When the Y-La compound YLa (space group No. 187) is calculated with PET-OMat-S (machine-learned potential), the ΔHf is 0.04 eV/atom. When Y3MgCuAu2In2 (space group No. 38) is calculated with DFT (r2SCAN), the average volume per atom is 22.1 Å³/atom. When calcium gallium fluoride (CaGaF5) (space group No. 15) is calculated with DFT (r2SCAN), the hole effective mass at 10° from the normal to the bc plane is 5.3 m_e, the b-axis hole effective mass is 7.6 m_e and the hole effective mass mh* at 10° from [001] is 27 m_e. When BaCoO2 (space group P3121) is calculated with r2SCAN+U, the pressure coefficient of the band gap dE_g/dP is -1.3 meV/GPa, the calculated bandgap volume deformation potential αV is 0.12 eV, the calculated direct band gap deformation potential ∂Eg,dir/∂ln V is 0.12 eV, the d(log moment)/d(log volume) is 0.14 and the bulk modulus is 90.7 GPa. We ran DFT (r2SCAN) on a self-trapped hole (STH) in terbium copper antimonide (Tb3Cu3Sb4) (space group No. 220) (remark: no self-trapped carrier was found) and found that its polaron stabilization energy is 0.00 eV. When the Sc-Ni compound ScNi5 (space group No. 65) is calculated with DFT (r2SCAN), the ε2^inter(3 eV) is 17 and the ε2^inter(5 eV) is 9.4. When tin sulfide (Sn3S4) (space group No. 12) is calculated with HSE06+SOC, the undoped electrical conductivity over relaxation time at 600 K is 0.0035 ×10¹⁸ per Ω m s and the undoped electrical conductivity over relaxation time at 900 K is 0.070 ×10¹⁸ per Ω m s. We ran r2SCAN with HSE06 band edges on NbN on top of InP (001) (remark: this method failed a lab check: a barrier's change between two contacts on one III–V crystal; this method failed a lab check: a barrier's change between two nitrides or other such compounds on Si or Ge) and found that its ΦBn is 0.39 eV and its ΦBp is 0.94 eV. When a film of Na (110) (Im-3m) on Ni3Si (110) (Pm-3m) is calculated with r2SCAN+rVV10, the work of separation per unit area is 1.69 J m-2, the minimum interfacial distance is 2.75 Å and the work function of the film minus that of the substrate is -1.52 eV. When mercury neptunium oxide (Hg2NpO4) (space group No. 2) is calculated with r2SCAN+rVV10, the center-to-center distance between adjacent layers in the bulk is 3.66 Å and the d_min (interlayer, atom to atom) is 2.78 Å. We ran r2SCAN+rVV10 on silicon disulfide (space group No. 14) (fixed GeS2 cell) and found that its calculated Eg (direct) is 3.183 eV. When a dilute Se solute in C54 TiSi2 (space group Fddd) is calculated with DFT (r2SCAN) (remark: it replaces Si), the E_sol at the solubility limit is 1.35 eV and the relaxation volume ΔV_rel is 3.2 Å³ per solute atom. We ran DFT (r2SCAN) on a self-trapped hole (STH) in spodumene (LiAlSi2O6) and found that its polaron stabilization energy is 1.02 eV, its Et − Ev is 2.66 eV, its lattice deformation energy is 1.64 eV and its migration barrier is 0.05 eV. We ran DFT (r2SCAN) on Sr4SnO5 (space group P1) and found that its ΔHf is -2.62 eV/atom. We ran DFT (r2SCAN) on Cu2CoSe4 (space group Imma) and found that its net spin moment is 0.00 μB per atom. When cadmium hafnium nitride (CdHfN2) (space group No. 166) (biaxial ε∥ = +0.8%, (0001) plane) is calculated with DFT (PBEsol), the E_strain is 2.125 meV atom⁻¹ and the half-trace of the in-plane stress tensor (compression negative) is 3.379 GPa.